First-principles data

Calculations on Ag₃CsO₂ [P3̄m1, No. 164] with r2SCAN yield a cell volume per atom of 25.3 Å³/atom.